First-principles data

[DFT-r2SCAN] SnSi3Ge4 in I-42m: unit-cell volume = 733.6 Å³, number of formula units Z = 4
[DFT-r2SCAN] Sr3ScIrO6 in R-3c: unit-cell volume (hexagonal axes, 66 atoms) = 902.9 Å³